Simulation summary

1. BaGa2Sb2 (Pnma, orthorhombic), (100) surface plane, terminated by Sb over Ga, from the bulk band edges: r²SCAN+rVV10 surface electron affinity (EA) 4.37 eV
2. rhombohedral perovskite lanthanum aluminate, (10-11) surface plane, terminated by half a layer of LaO over O, from the bulk band edges: HSE06 hybrid DFT surface electron affinity (EA) 1.54 eV
3. RbF·H2O (Pnma, orthorhombic), (100) surface plane, terminated by O over 2 H, from the bulk band edges: r2SCAN meta-GGA surface electron affinity (EA) 1.81 eV
4. MgHg2Cd2Se5 (I-4m2), (001) surface, ending in half a plane of Hg over Se and Cd, from the bulk band edges: HSE06 hybrid DFT surface electron affinity (EA) 4.83 eV
5. Ag2GeTe3 (Cmc21, orthorhombic), (110) surface plane, t_film = 19.8 Å: PBEsol+D3(BJ) surface electron affinity (EA) 4.53 eV
6. VTe4 (P4/mcc, tetragonal), (101) surface plane, terminated by Te over Te and V, from the bulk band edges: r²SCAN+rVV10 surface electron affinity (EA) 4.76 eV
7. SrAu2SiTe4 (I222, orthorhombic), (001) surface plane, terminated by 2 Te over SrAu2Si, from the bulk band edges: r²SCAN+rVV10 surface electron affinity (EA) 4.75 eV
8. CuSe2O5 (C2/c), (110) surface, ending in O over Se and 2 O, from the bulk band edges: HSE06 hybrid DFT surface electron affinity (EA) 3.13 eV
9. strontium metavanadate (Pnma, orthorhombic), (010) surface plane, terminated by SrV2O6 over SrV2O6, from the bulk band edges: HSE06 hybrid DFT surface electron affinity (EA) 3.60 eV
10. huntite-type cerium scandium borate, (10-11) surface plane, terminated by 2 O over Sc, from the bulk band edges: r²SCAN+U surface electron affinity (EA) 3.11 eV
11. RhSi3P3 (P21), (001) surface, ending in P over SiP, from the bulk band edges: HSE06 hybrid DFT surface electron affinity (EA) 4.13 eV
12. huntite-type yttrium gallium borate, (11-23) surface plane, terminated by O (out of BO) over half a layer of B, Y, half a layer of O, O, O, half a layer of Ga, BO, 2 O, half a layer of O and Ga, from the bulk band edges: r2SCAN meta-GGA surface electron affinity (EA) 1.84 eV